Calculated properties

With HSE06+D3, we obtain for SnBi2S4 in R-3m, no. 166 a calculated energy gap of 0.9 eV. Experiment gives SnBi2S4 (hexagonal) a band gap of 0.54 eV.
Calculations on Bi2Ge3O9 in P6_3/m, no. 176 with revPBE yield a calculated energy gap of 3.2 eV.
Calculations on CsK2TiF6 in P21/c with r²SCAN+U yield a calculated energy gap of 2.1 eV.
Calculations on NbLiSe3 in Cc, no. 9 with DFT-HSE06 yield a calculated energy gap of 1.2 eV.
Calculations on Ba2SnTe3 in C2/c with AM05 yield a calculated energy gap of 1.8 eV.
With DFT-HSE06, we obtain for Ge3Te2O12 in R-3, no. 148 a calculated energy gap of 4.1 eV.
Calculations on Au3Ag2Sn2 in C2/m with WC yield a calculated energy gap of 0.0 eV.
Calculations on Mo4PuNa4O16 in I4_1/a, no. 88 with DFT-HSE06 yield a calculated energy gap of 3.5 eV.
With DFT-r2SCAN, we obtain for Zr2NiGa8 in P4/mmm a calculated energy gap of 0.0 eV.
Calculations on BaGeN in C2/m with DFT-HSE06 yield a calculated energy gap of 0.0 eV.
Calculations on Zn3La2Si6 in Cmcm, no. 63 with DFT-r2SCAN yield a calculated energy gap of 0.0 eV.
Calculations on In8Mg4Ba in I4/mmm, no. 139 with DFT-r2SCAN yield a calculated energy gap of 0.0 eV.
With PBE0-1/3, we obtain for CdHg3S4 in P-43m a calculated energy gap of 2.0 eV.
Calculations on Cd2GaBiO6 in R3 (on the lattice of Cd2AlBiO6) with PBE0+SOC yield a calculated energy gap of 2.6 eV.
With DD-PBE0, we obtain for Mg2C3 in Pnnm a calculated energy gap of 2.8 eV.
With DFT-r2SCAN, we obtain for VRhPt2 in Amm2 a calculated energy gap of 0.0 eV.
With DFT-r2SCAN, we obtain for Y8CSe3S4 in R-3m, no. 166 a calculated energy gap of 0.0 eV.
Calculations on BeNa2K2P2 in R-3m, no. 166 with DFT-HSE06 yield a calculated energy gap of 1.6 eV.
Calculations on Ge3Si in Pmma, no. 51 (+3% biaxial strain in the (010) plane) with rVV10 yield a calculated energy gap of 0.0 eV.
With DFT-HSE06, we obtain for Ta3IrIn3Bi8SbO28 in P1, no. 1 a calculated energy gap of 2.3 eV.
With DFT-HSE06, we obtain for Cu4AlInS6 in Cm (+1% uniaxial strain along [001]) a calculated energy gap of 0.0 eV.
With DFT-HSE06, we obtain for Li31CuC16N32 in I-42m, no. 121 a calculated energy gap of 4.2 eV.
With DFT-HSE06, we obtain for CrV2Te6 in C2/m, no. 12 a calculated energy gap of 0.0 eV.
With DFT-HSE06, we obtain for In5La3O12 in Ia-3d, no. 230 a calculated energy gap of 3.7 eV.